## AuInSnSe3 (Cmcm)
r²SCAN+SOC results
remark: The undoped crystal's own electrons and holes change the coefficient by 10 μV/K or more up to 10¹⁹ per cm³ at 600 K and up to 10¹⁹ at 900 K, and the second set's often at heavier doping and lower temperature too. Those values hang on the gap, and on giving electrons and holes the same relaxation time. r2SCAN usually makes a gap too narrow. HSE06 gives these bands a gap of 0.63 eV
undoped conductivity over relaxation time (c, 300 K): 0.0025 ×10¹⁸ per Ω m s
undoped conductivity over relaxation time (c, 600 K): 0.20 ×10¹⁸ per Ω m s
undoped conductivity over relaxation time (c, 900 K): 1.1 ×10¹⁸ per Ω m s

## BaSrMgAsP (Cmc21)
r²SCAN+SOC results
undoped conductivity over relaxation time (600 K): 2.8e-05 ×10¹⁸ per Ω m s
undoped conductivity over relaxation time (900 K): 0.0029 ×10¹⁸ per Ω m s

## BiSe2 (bismuth selenide) (#12)
HSE06+SOC results
undoped conductivity over relaxation time (best conducting, 300 K): 0.00039 ×10¹⁸ per Ω m s
undoped conductivity over relaxation time (best conducting, 600 K): 0.094 ×10¹⁸ per Ω m s
undoped conductivity over relaxation time (best conducting, 900 K): 0.71 ×10¹⁸ per Ω m s
undoped conductivity over relaxation time (second, 300 K): 0.00026 ×10¹⁸ per Ω m s
undoped conductivity over relaxation time (second, 600 K): 0.072 ×10¹⁸ per Ω m s
undoped conductivity over relaxation time (second, 900 K): 0.61 ×10¹⁸ per Ω m s

## ordered Mg0.2Cd0.8Te (#119)
r²SCAN+SOC results
undoped conductivity over relaxation time (900 K): 0.0018 ×10¹⁸ per Ω m s

## chalcopyrite CuInTe2
HSE06+SOC results
undoped conductivity over relaxation time (600 K): 0.0011 ×10¹⁸ per Ω m s
undoped conductivity over relaxation time (900 K): 0.026 ×10¹⁸ per Ω m s

## Ba2ScTaS6 (barium scandium tantalum sulfide) (#14)
r²SCAN+SOC results
remark: The undoped crystal's own electrons and holes change the coefficient by 10 μV/K or more up to 10¹⁹ per cm³ at 900 K, and the second set's often at heavier doping and lower temperature too. Those values, of which some even have their sign reversed, hang on the gap, and on giving electrons and holes the same relaxation time. r2SCAN usually makes a gap too narrow. HSE06 gives these bands a gap of 1.47 eV
undoped conductivity over relaxation time (best conducting, 600 K): 0.00090 ×10¹⁸ per Ω m s
undoped conductivity over relaxation time (best conducting, 900 K): 0.049 ×10¹⁸ per Ω m s
undoped conductivity over relaxation time (second, 600 K): 0.00069 ×10¹⁸ per Ω m s
undoped conductivity over relaxation time (second, 900 K): 0.041 ×10¹⁸ per Ω m s
undoped conductivity over relaxation time (third, 600 K): 0.00066 ×10¹⁸ per Ω m s
undoped conductivity over relaxation time (third, 900 K): 0.039 ×10¹⁸ per Ω m s

## Nb3Sb2Te5 (I-43m)
HSE06+SOC results
undoped conductivity over relaxation time (600 K): 0.00011 ×10¹⁸ per Ω m s
undoped conductivity over relaxation time (900 K): 0.0081 ×10¹⁸ per Ω m s

## LaAs2P3 (#11)
r²SCAN+SOC results
remark: The undoped crystal's own electrons and holes change the coefficient by 10 μV/K or more up to 10²⁰ per cm³ at 300 K, up to 10²⁰ at 600 K and up to 10²⁰ at 900 K, and the second set's often at heavier doping and lower temperature too. Those values, of which some even have their sign reversed, hang on the overlap, and on giving electrons and holes the same relaxation time. r2SCAN can close a real gap. HSE06 gives these bands a gap of 0.09 eV
undoped conductivity over relaxation time (best conducting, 300 K): 6.2 ×10¹⁸ per Ω m s
undoped conductivity over relaxation time (best conducting, 600 K): 12 ×10¹⁸ per Ω m s
undoped conductivity over relaxation time (best conducting, 900 K): 19 ×10¹⁸ per Ω m s
undoped conductivity over relaxation time (second, 300 K): 6.0 ×10¹⁸ per Ω m s
undoped conductivity over relaxation time (second, 600 K): 11 ×10¹⁸ per Ω m s
undoped conductivity over relaxation time (second, 900 K): 17 ×10¹⁸ per Ω m s

## chalcopyrite BeSnAs2
r²SCAN+SOC results
remark: The undoped crystal's own electrons and holes change the coefficient by 10 μV/K or more up to 10¹⁸ per cm³ at 900 K, and the second set's often at heavier doping and lower temperature too. Those values hang on the gap, and on giving electrons and holes the same relaxation time. r2SCAN usually makes a gap too narrow. HSE06 gives these bands a gap of 1.22 eV
undoped conductivity over relaxation time (a, 600 K): 0.0011 ×10¹⁸ per Ω m s
undoped conductivity over relaxation time (a, 900 K): 0.041 ×10¹⁸ per Ω m s
undoped conductivity over relaxation time (c, 600 K): 0.00051 ×10¹⁸ per Ω m s
undoped conductivity over relaxation time (c, 900 K): 0.020 ×10¹⁸ per Ω m s

## Y2MgTe4 (yttrium magnesium telluride) (#12)
HSE06+SOC results
undoped conductivity over relaxation time (best conducting, 600 K): 4.1e-05 ×10¹⁸ per Ω m s
undoped conductivity over relaxation time (best conducting, 900 K): 0.0055 ×10¹⁸ per Ω m s
undoped conductivity over relaxation time (second, 600 K): 3.3e-05 ×10¹⁸ per Ω m s
undoped conductivity over relaxation time (second, 900 K): 0.0039 ×10¹⁸ per Ω m s
undoped conductivity over relaxation time (third, 600 K): 2.1e-05 ×10¹⁸ per Ω m s
undoped conductivity over relaxation time (third, 900 K): 0.0023 ×10¹⁸ per Ω m s

## VAs2 (vanadium arsenide) (#12)
r²SCAN+SOC results
remark: The undoped crystal's own electrons and holes change the coefficient by 10 μV/K or more up to 10²¹ per cm³ at 300 K, up to 10²¹ at 600 K and up to 10²¹ at 900 K, and the second set's often at heavier doping and lower temperature too. Those values, of which some even have their sign reversed, hang on the overlap, and on giving electrons and holes the same relaxation time. r2SCAN can close a real gap. HSE06 gives these bands no gap
undoped conductivity over relaxation time (300 K): 28 ×10¹⁸ per Ω m s
undoped conductivity over relaxation time (600 K): 34 ×10¹⁸ per Ω m s
undoped conductivity over relaxation time (900 K): 41 ×10¹⁸ per Ω m s

## SrRh2B2 (Fddd)
r²SCAN+SOC results
remark: The undoped crystal's own electrons and holes change the coefficient by 10 μV/K or more up to 10²¹ per cm³ at 300 K, up to 10²¹ at 600 K and up to 10²¹ at 900 K, and the second set's often at heavier doping and lower temperature too. Those values hang on the overlap, and on giving electrons and holes the same relaxation time. r2SCAN can close a real gap. HSE06 gives these bands no gap
undoped conductivity over relaxation time (300 K): 100 ×10¹⁸ per Ω m s
undoped conductivity over relaxation time (600 K): 110 ×10¹⁸ per Ω m s
undoped conductivity over relaxation time (900 K): 110 ×10¹⁸ per Ω m s

## ThCr2Si2-type BaZn2As2
r²SCAN+SOC results
remark: The undoped crystal's own electrons and holes change the coefficient by 10 μV/K or more up to 10¹⁹ per cm³ at 300 K, up to 10²⁰ at 600 K and up to 10²⁰ at 900 K, and the second set's often at heavier doping and lower temperature too. Those values, of which some even have their sign reversed, hang on the overlap, and on giving electrons and holes the same relaxation time. r2SCAN can close a real gap. HSE06 gives these bands a gap of 0.27 eV
undoped conductivity over relaxation time (300 K): 1.0 ×10¹⁸ per Ω m s
undoped conductivity over relaxation time (600 K): 2.5 ×10¹⁸ per Ω m s
undoped conductivity over relaxation time (900 K): 4.5 ×10¹⁸ per Ω m s

## BaSr2CaSb2O (#107)
r²SCAN+SOC results
remark: The undoped crystal's own electrons and holes change the coefficient by 10 μV/K or more up to 10¹⁸ per cm³ at 900 K, and the second set's often at heavier doping and lower temperature too. Those values hang on the gap, and on giving electrons and holes the same relaxation time. r2SCAN usually makes a gap too narrow. HSE06 gives these bands a gap of 1.27 eV
undoped conductivity over relaxation time (a, 600 K): 0.00021 ×10¹⁸ per Ω m s
undoped conductivity over relaxation time (a, 900 K): 0.011 ×10¹⁸ per Ω m s
undoped conductivity over relaxation time (c, 600 K): 2.6e-05 ×10¹⁸ per Ω m s
undoped conductivity over relaxation time (c, 900 K): 0.0014 ×10¹⁸ per Ω m s

## BaZnGe (barium zinc germanide) (#194)
r²SCAN+SOC results
remark: The undoped crystal's own electrons and holes change the coefficient by 10 μV/K or more up to 10²¹ per cm³ at 300 K, up to 10²¹ at 600 K and up to 10²¹ at 900 K, and the second set's often at heavier doping and lower temperature too. Those values, of which some even have their sign reversed, hang on the overlap, and on giving electrons and holes the same relaxation time. r2SCAN can close a real gap. HSE06 gives these bands no gap
undoped conductivity over relaxation time (300 K): 69 ×10¹⁸ per Ω m s
undoped conductivity over relaxation time (600 K): 70 ×10¹⁸ per Ω m s
undoped conductivity over relaxation time (900 K): 73 ×10¹⁸ per Ω m s

## SrBi2O6 (strontium bismuth oxide) (#193)
r²SCAN+SOC results
undoped conductivity over relaxation time (a, 900 K): 0.00028 ×10¹⁸ per Ω m s
undoped conductivity over relaxation time (c, 900 K): 0.00031 ×10¹⁸ per Ω m s